Simulation summary

Formula, Symmetry, Theory, Result
Zr2SnC MAX phase, P63/mmc, HSEsol, unit cell volume (8 atoms) 139.8 Å³
AlCo₄GaMn₂, P4/mmm, r2SCAN meta-GGA, unit cell volume 91.12 Å³; number of atoms in the cell 8; volume per atom 11.39 Å³
InP₂Tl, P4/mmm, MACE-MPA-0 (machine-learned potential), unit cell volume 99.18 Å³; number of formula units Z 1; volume per atom 24.79 Å³
CdTi₂, I4/mmm, r2SCAN meta-GGA, unit cell volume (Z = 2) 109.0 Å³
Ba3MgFe2O9, P-3m1, r2SCAN meta-GGA, unit cell volume (Z = 1) 184.7 Å³; volume per atom 12.31 Å³
Be₂Pt₂Rb, I4/mmm, r2SCAN meta-GGA, unit cell volume 194.6 Å³; number of atoms in the cell 10
LiZnH3, R-3c, HSE06 hybrid DFT, unit cell volume (hexagonal axes) 287.0 Å³; number of formula units Z 6; volume per atom 9.568 Å³
F₂ILiO₂, P2₁, r2SCAN+rVV10, unit cell volume 162.0 Å³; number of atoms in the cell 12
Co₂RhRu, P3m1, DFT (PBEsol), unit cell volume 48.16 Å³; number of formula units Z 1; volume per atom 12.04 Å³
Al₃Ga₂S₈, C2/m, r2SCAN meta-GGA, unit cell volume 485.0 Å³; number of formula units Z 2; volume per atom 18.65 Å³
fluorite-type Al₂Pt, Fm3̄m, PET-MAD-S 1.6 (machine-learned potential), unit cell volume 206.9 Å³; number of formula units Z 4
Ga₂GeRh₂, P3̄m1, SevenNet-0 (machine-learned potential), unit cell volume (Z = 1) 80.40 Å³
14H-CSi, -, r2SCAN meta-GGA, unit cell volume (Z = 14) 289.2 Å³
AlInSc₄Si₄, P4/m, mBEEF, unit cell volume 179.2 Å³; number of formula units Z 1
Al₂IrMg₂, P4/nmm, DFT (PBEsol), unit cell volume 206.9 Å³; number of atoms in the cell 10; volume per atom 20.69 Å³
KRbSe, P4/nmm, PET-OMat-S (machine-learned potential), unit cell volume 232.3 Å³; number of atoms in the cell 6
Ag₂CdSe₂SiTe₂, P1, r2SCAN meta-GGA, unit cell volume (Z = 1) 228.3 Å³
BeFeSi, I4mm, r2SCAN meta-GGA, unit cell volume 57.18 Å³; number of atoms in the cell 6
AsIn₃P₂, I4̄m2, GFN1-xTB (tight binding), unit cell volume (Z = 2) 324.5 Å³
AlCu₂In₃Y₆, I4mm, r2SCAN meta-GGA, unit cell volume 579.4 Å³; number of atoms in the cell 24
rock-salt NTi, -, WC, unit cell volume (Z = 4) 74.73 Å³
MgPt5As, P4/mmm, r2SCAN meta-GGA, unit cell volume (7 atoms) 111.1 Å³
Al₂C₄Nb₃Ti₃, P3̄m1, DFT (PBEsol), unit cell volume (12 atoms) 153.5 Å³; volume per atom 12.79 Å³
Co₈Ge, I4/mmm, DFT (PBEsol), unit cell volume (Z = 2) 191.2 Å³
Hg₂Mg₂Se₅Zn, I4̄m2, r2SCAN meta-GGA, unit cell volume 536.3 Å³; number of formula units Z 2
CsAlC2S2O4, P-1, r2SCAN meta-GGA, unit cell volume (10 atoms) 176.9 Å³; volume per atom 17.69 Å³
Ca4TeS3, Pm-3m, SCAN, unit cell volume 203.4 Å³; number of atoms in the cell 8; volume per atom 25.43 Å³
IrScSi, Pnma, r2SCAN meta-GGA, unit cell volume 190.9 Å³; number of formula units Z 4
Br₂Cl₄Rb₂Zr, I4/m, PET-MAD-S 1.6+D3(BJ) (machine-learned potential), unit cell volume (18 atoms) 544.7 Å³
Ba₂IrNiO₆, Fm3̄m, r2SCAN meta-GGA, unit cell volume 518.8 Å³; number of atoms in the cell 40
HfO₃Pb, R3c, WC, "unit cell volume (hexagonal axes, 30 atoms) 417.2 Å³"
BaCaFe, P21/m, PET-OMat-S (machine-learned potential), unit cell volume (6 atoms) 219.0 Å³